Simulation summary

Ca2Pd2Sb (Fdd2)
functional: r2SCAN meta-GGA
volume of the unit cell (40 atoms): 922.8 Å³
volume per atom: 23.07 Å³